DFT results

Task: estimate the r²SCAN result for HfCuSi2 (space group P4/nmm).
Answer: TCR at room temperature 0.39 % per K, electrical resistivity at 77 K 2.3 μΩ cm, 300 K resistivity of a 8 nm line along the most conductive of the three axes 34 μΩ cm, current-weighted electron mean free path at room temperature 8.2 nm, Drude momentum relaxation time at room temperature 12 fs and electronic contribution to the thermal conductivity at room temperature (Wiedemann–Franz law) 36 W m⁻¹ K⁻¹

Task: estimate the LDA result for ZrPd2Au (space group I4/mmm) (at 20 GPa).
Answer: theoretical energy gap 0.00 eV

Q: What does r²SCAN+rVV10 shifted to the HSE06 gap give for CsSrYBr6 (space group P-31c)?
A: The n∞ is 1.69, the clamped-ion dielectric permittivity ε(∞) is 2.84, the n at 589 nm is 1.71, the birefringence in the long-wavelength limit is 0.006, the Δn(589 nm) is 0.006 and the constringence is 33.

Task: estimate the HSEsol result for an isolated sheet of CaGe2As2 (space group R-3m) (number of layers: 2).
Answer: theoretical energy gap 0.32 eV

Task: estimate the r²SCAN result for Ti2Mn4Ge3C3 (space group C2/c).
Answer: ⟨q_Bader⟩(Ti) 1.58 e, ⟨q_Bader⟩(Mn) 0.91 e, ⟨q_Bader⟩(Ge) -0.64 e and ⟨q_Bader⟩(C) -1.63 e

Task: estimate the mBEEF result for the (100) surface of AgSbS (space group Pnma) (18.5 Å film) (remark: doubtful: it includes the strain energy of another functional's geometry).
Answer: surface energy per unit area 0.18 J m⁻²

Q: What does GGA-PBEsol give for LaCoH6 (space group R-3m) (-1.5% (0001) biaxial strain)?
A: The lowest ω_opt(Γ) (< 0 if imaginary) is 111.3 1/cm, the mean high-frequency relative permittivity is 8.570, the directionally averaged long-wavelength refractive index is 2.927 and the double refraction (ne − no) is 0.044.

Q: What does Boltzmann equation in the hybrid HSE06 give for Ho3OsO7 (space group C222_1)?
A: The relative coherence contribution to the lattice thermal conductivity at room temperature (BTE, HSE06) is 24.21 % and the mean fractional phonon linewidth ⟨Γ/ω⟩ at room temperature from HSE06 is 4.1 %.